Simulation summary

trigonal Ba3Sr8Ca (P-31m); r²SCAN; net spin moment: 0.0 μ_B/atom
tetragonal Ti5VSb2 (P-4m2); r²SCAN; density of electronic states at εF: 1.06 per eV per atom
orthorhombic Sr4MnPdO8 (Cmmm); r2SCAN+U; Fermi-level DOS projected onto Sr 4d orbitals (per eV per Sr atom): 0.013; Fermi-level DOS projected onto Mn 3d orbitals (per eV per Mn atom): 0.023; Fermi-level DOS projected onto Pd 4d orbitals (per eV per Pd atom): 0.36; Fermi-level DOS projected onto O 2p orbitals (per eV per O atom): 0.15
monoclinic La3CSe2 (C2/c); r2SCAN+rVV10; principal EFG component Vzz at the C site: 1.18 ×10²¹ V/m²; ηQ(C): 0.30; principal EFG component Vzz at the Se site: 1.53 ×10²¹ V/m²; ηQ(Se): 0.89
rhombohedral MgTe (R-3m), ultrathin sheet, 3-layer; r2SCAN+D3(BJ); E_vac − E_CBM: 3.0 eV
rhombohedral Ba3SrZn2W2O12 (R3m), Vac_W center, at (0, 0, 0.87), Wyckoff 3a; HSE06; charge-state transition level (4+/3+) referenced to the VBM: 0.48 eV; charge-state transition level (4+/3+) under the CBM: 4.01 eV; charge-state transition level (3+/2+) referenced to the VBM: 1.66 eV; charge-state transition level (3+/2+) under the CBM: 2.82 eV; charge-state transition level (2+/+) referenced to the VBM: 1.89 eV; charge-state transition level (2+/+) under the CBM: 2.59 eV
monoclinic Ti4C3 (C2/m); r²SCAN; square root of the mean-square Fermi velocity: 0.36 ×10⁶ m/s; Allen–Dynes logarithmically averaged phonon energy: 41 meV; coupling-weighted RMS phonon energy: 49 meV; EPC constant λ × second moment of the phonon energy ⟨ω²⟩: 800 meV²; median phonon energy weighted by α²F(ω)/ω: 37 meV; phonon cutoff energy: 85 meV
gold (111) (Fm-3m)/zinc sulfide (111)A (F-43m) interface; r2SCAN+rVV10; shortest interatomic distance across the interface: 2.33 Å; interface dipole barrier: -0.163 eV
alpha-FeP4 (P2_1/c); r2SCAN0; lattice parameter a: 4.617 Å; unit-cell edge length b: 13.583 Å; unit-cell edge length c: 6.976 Å; ∠(a, c): 101.57 °
pyrite-type MgSe2, at T = 600 K; r²SCAN; lattice thermal conductivity κL: 3.0 W/(m K); κ_lat without phonon-isotope scattering: 3.1 W/(m K); κ_lat (grain size 100 nm): 2.5 W/(m K); lattice thermal diffusivity αL: 1.7 mm²/s; isochoric volumetric heat capacity: 1.80 MJ/(m³ K); anharmonic linewidth/frequency (heat-capacity-weighted, %): 3.4
PbAt2 (R-3m); r2SCAN+rVV10 shifted to the HSE06 gap; ordinary index no at 589 nm (E ⊥ c): 3.06; index of refraction along c at a wavelength of 589 nm: 3.11
AgInTeS (I212121); r²SCAN; powder d_eff: 36.8 pm/V; maximum SHG coefficient d for parallel pump and harmonic polarizations: 50.3 pm/V; Miller's rule coefficient Δ: 0.101 pm/V
rhombohedral SrNiCuZn (R3m), Mn_Ni center, 1-in-8 replacement; PBEsol; ΔE_sub: 1.2 eV
VO (P-62m); r²SCAN; mean density of states in a window of roughly ±0.2 eV centred on EF: 0.739 states/eV per atom; spin polarisation near the Fermi level: 83.85 %; largest on-site spin moment: 1.054 μB
orthorhombic Ta2WAu (Cmmm); r²SCAN; principal EFG component Vzz at the Ta site: -11.5 ×10²¹ V/m²; magnitude of the Ta quadrupole coupling constant: 880 MHz; highest nuclear quadrupole resonance frequency of tantalum: 188 MHz; principal EFG component Vzz at the W site: 8.44 ×10²¹ V/m²
rhombohedral Sn4P3 (R-3m); PBEsol + spin-orbit coupling; median phonon energy weighted by contribution to the resistivity at 77 K: 12 meV